Calculated properties

DFT (r2SCAN) run on VB4 in Immm, no. 71 finished: unit cell volume (10 atoms) = 78.30 Å³
DFT (PBEsol) run on LaNi3 in R-3m finished: cell volume (hexagonal axes, 36 atoms) = 526.2 Å³
r²SCAN+rVV10 run on Y2Se3 in R-3m, no. 166 finished: unit cell volume (hexagonal axes) = 425.4 Å³, number of atoms in the cell = 15
OFR2 run on Au2Ga in Fm-3m, no. 225 finished: cell volume = 220.8 Å³, number of atoms in the cell = 12
r²SCAN+D3(BJ) run on CSe2 in Pbcn, no. 60 finished: volume of the conventional unit cell (Z = 4) = 356.4 Å³
BLYP run on LaHTe2 in P21/m, no. 11 finished: unit cell volume (8 atoms) = 266.2 Å³, volume per atom = 33.27 Å³
PET-OMat-S (machine-learned potential) run on Ca2Bi2O7 in C2/m, no. 12 finished: unit cell volume (Z = 2) = 402.1 Å³, volume per atom = 18.28 Å³
r²SCAN+rVV10 run on KNaAl2Se4 in P4/mcc, no. 124 finished: unit cell volume = 384.3 Å³, number of formula units Z = 2
DFT (r2SCAN) run on Sc6Ir2B in C2/m, no. 12 finished: unit cell volume = 353.5 Å³, number of atoms in the cell = 18, volume per atom = 19.64 Å³
DFT (r2SCAN) run on SrCuBS4 in I-4, no. 82 finished: unit cell volume (Z = 2) = 279.6 Å³
vdW-DF3-opt2 run on PdTe3 in R-3m finished: unit cell volume (hexagonal axes, Z = 6) = 626.4 Å³, volume per atom = 26.10 Å³
r²SCAN+U run on NaCoTaO4 in P4122, no. 91 finished: unit cell volume (Z = 4) = 338.0 Å³
MACE-MPA-0 (machine-learned potential) run on SrSc2ZrO6 in R32 finished: unit cell volume (hexagonal axes) = 389.1 Å³, number of atoms in the cell = 30
vdW-DF2 run on KBrCl2 in R-3m, no. 166 (remark: doubtful: it relaxed to a cell whose proportions differ from the given one's by over 8%) finished: cell volume (hexagonal axes, Z = 3) = 479.9 Å³
MACE-MPA-0 (machine-learned potential) run on Ba3Ta2CrO9 in P-3m1, no. 164 finished: unit cell volume (15 atoms) = 210.7 Å³
PET-OMat-S (machine-learned potential) run on FeNi5 in Cmmm finished: cell volume = 130.9 Å³, number of formula units Z = 2
r²SCAN+rVV10 run on Cu2PtNiAl4 in Fmm2, no. 42 finished: unit-cell volume (64 atoms) = 824.8 Å³
r²SCAN+rVV10 run on CaSb2S4 in Pnma finished: cell volume V (28 atoms) = 701.4 Å³
MS2 run on MoF5 in C2/m, no. 12 finished: volume of the conventional unit cell (Z = 8) = 794.9 Å³, volume per atom = 16.56 Å³
DFT (r2SCAN) run on Cu5MoO4 in P4/mmm, no. 123 finished: unit cell volume (Z = 1) = 126.8 Å³, volume per atom = 12.68 Å³
r²SCAN+rVV10 run on In3Te2Se2 in R-3m, no. 166 finished: volume of the unit cell (hexagonal axes, 21 atoms) = 591.6 Å³, volume per atom = 28.17 Å³
SevenNet-l3i5 (machine-learned potential) run on CuPt-ordered In2AsSb finished: unit cell volume (hexagonal axes) = 397.4 Å³, number of formula units Z = 3
PET-OMat-S (machine-learned potential) run on Mg2CrSO8 in Amm2, no. 38 finished: unit-cell volume = 290.9 Å³, number of atoms in the cell = 24
DFT (r2SCAN) run on PBr5 in F-43m, no. 216 finished: unit-cell volume = 1810 Å³, number of atoms in the cell = 24